We ran DFT (LDA) on tetragonal GaAlBi2 (P-4m2, #115) and found that its cell volume (4 atoms) is 122.8 Å³.

When Ti3P (I-4) is calculated with DFT-PBEsol, the volume of the unit cell is 478.1 Å³ and the number of formula units Z is 8.

We ran DFT (r2SCAN) on Rb2AuCuSe2 (C2/m) and found that its unit cell volume (12 atoms) is 412.2 Å³.

We ran MACE-MPA-0 (machine-learned potential) on monoclinic La2OsRhSi4 (Pm, #6) and found that its unit cell volume (Z = 1) is 152.5 Å³.

When HfSb (P63/mmc) is calculated with DFT (r2SCAN), the unit cell volume is 193.6 Å³ and the number of formula units Z is 4.

We ran DFT (r2SCAN) on orthorhombic ZnO (Pbca, #61) and found that its cell volume is 197.8 Å³, its number of formula units Z is 8 and its volume per atom is 12.36 Å³.

When CsCl-type AuZn is calculated with DFT (r2SCAN), the unit cell volume (Z = 1) is 31.29 Å³.

When monoclinic CdMg2ZnS3Se (Cm, #8) is calculated with DFT (LDA), the volume of the conventional unit cell (16 atoms) is 363.0 Å³ and the volume per atom is 22.69 Å³.

We ran DFT (r2SCAN) on cubic Hg2Ta2O7 (Fd-3m, #227) and found that its unit cell volume is 1152 Å³, its number of atoms in the cell is 88 and its volume per atom is 13.09 Å³.

When antifluorite Mg2C is calculated with r²SCAN+D3(BJ), the volume of the unit cell is 156.9 Å³ and the number of formula units Z is 4.

We ran MACE-MPA-0 (machine-learned potential) on tetragonal Ag12NiIn3 (P4/mmm, #123) and found that its cell volume (16 atoms) is 292.6 Å³.

When cubic LiFePt6 (Fm-3m, #225) is calculated with DFT (r2SCAN), the unit cell volume (32 atoms) is 462.4 Å³ and the volume per atom is 14.45 Å³.

We ran LAK on hexagonal TaC (P-62m, #189) and found that its unit cell volume is 74.54 Å³, its number of atoms in the cell is 6 and its volume per atom is 12.42 Å³.

When rhombohedral Li2SiTeO6 (R3, #146) is calculated with vdW-DF3-opt1, the unit-cell volume (hexagonal axes, 30 atoms) is 297.5 Å³.

When rhombohedral RbInO2 (R-3m, #166) is calculated with DFT (r2SCAN), the conventional cell volume (hexagonal axes, Z = 3) is 187.0 Å³.

We ran DFT (r2SCAN) on orthorhombic Sc12Ni5Al (Immm, #71) and found that its cell volume V is 699.8 Å³ and its number of atoms in the cell is 36.